Calculated properties

| compound | symmetry | functional | incompressibility [GPa] |
|---|---|---|---|
| cubic BaSrMgTeO6 | F-43m | r²SCAN | 131 |